Q: What does rev-vdW-DF2 give for ordered AlTe0.25Se0.25S0.5 (space group No. 1)?
A: The volume of the unit cell is 405.8 Å³ and the number of atoms in the cell is 16.

Q: What does r2SCAN+U give for Ni4CuO5 (space group No. 87)?
A: The volume of the unit cell is 185.6 Å³, the number of formula units Z is 2 and the volume per atom is 9.280 Å³.

Q: What does r2SCAN+rVV10 give for In2S (indium(I) sulfide) (space group No. 194)?
A: The cell volume V (Z = 2) is 148.1 Å³.

Q: What does GGA-PBE give for LiNi2Sn (space group Fm-3m)?
A: The cell volume (16 atoms) is 217.0 Å³ and the volume per atom is 13.56 Å³.

Q: What does GGA-PBEsol give for AlYSi (space group No. 189)?
A: The cell volume is 171.1 Å³, the number of formula units Z is 3 and the volume per atom is 19.01 Å³.

Task: estimate the PET-OMAD-S (machine-learned potential) result for AgCu2Zn4 (space group I4/mmm).
Answer: conventional cell volume 192.1 Å³ and number of formula units Z 2

Q: What does HISS give for AgTiF6 (space group No. 2)?
A: The cell volume is 128.3 Å³ and the number of atoms in the cell is 8.

Task: estimate the rev-vdW-DF2 result for ScGe2SbTe5 (space group No. 156).
Answer: unit cell volume 262.3 Å³ and number of atoms in the cell 9

Q: What does PET-MAD-S 1.6 (machine-learned potential) give for Mg2La2Au2Si3Ge (space group C2)?
A: The cell volume is 405.9 Å³ and the number of formula units Z is 2.

Task: estimate the GGA-PBEsol result for HfPdAgCd (space group F-43m).
Answer: cell volume V 280.8 Å³ and number of formula units Z 4

Q: What does LDA give for LiH (lithium hydride) (space group No. 225)?
A: The unit cell volume (8 atoms) is 59.75 Å³ and the volume per atom is 7.468 Å³.

Q: What does GGA-PBE give for BiOF (bismuth oxyfluoride) (space group No. 107)?
A: The unit-cell volume (36 atoms) is 589.0 Å³ and the volume per atom is 16.36 Å³.

Q: What does GGA-PBEsol give for BiHfSr2O6 (space group No. 14)?
A: The volume of the unit cell is 288.5 Å³, the number of formula units Z is 2 and the volume per atom is 14.43 Å³.

Q: What does GGA-PBEsol give for PbBiP12 (space group No. 2)?
A: The conventional cell volume is 258.8 Å³ and the number of formula units Z is 1.

Task: estimate the r²SCAN result for PdBaB2O5 (space group No. 5).
Answer: volume of the unit cell (18 atoms) 249.1 Å³

Q: What does GGA-PBEsol give for Ca3PCl3 (space group No. 65)?
A: The cell volume V (14 atoms) is 355.3 Å³.